Computed values

compound, symmetry, system, functional, remark, E_surf [J/m²]
Mo6Ta5Hf, Immm, "(001) facet, 20.4 Å film", r2SCAN+SOC, doubtful: it includes the strain energy of another functional's geometry, 2.9
K2CaZr(C2O4)4·8H2O, I-4, "(100) facet, terminated by O over O (out of 3 O), C, a half layer of H, C, 2 O (out of 3 O), O, 2 H, 2 O and O", r2SCAN+rVV10, -, 0.5
Al2SiTe, C2/m, (001) facet, r2SCAN+rVV10, -, 0.1
Sn3InPt4, P63/mmc, (10-10) facet, DFT (r2SCAN), -, 1.0
ZnTa2N4, Fd-3m, (111) surface, DFT (r2SCAN), -, 1.7
TaRuAu, I4mm, "(110) surface, 7.0 Å film", hybrid DFT (HSE06), doubtful: it includes the strain energy of another functional's geometry, 2.2
CaIn, Pm-3m, (221) surface, r2SCAN+rVV10, perhaps lowered by a distortion, 0.9
RhFeSr3O6, R-3c, (10-11) facet, DFT (r2SCAN), may be polar, 1.3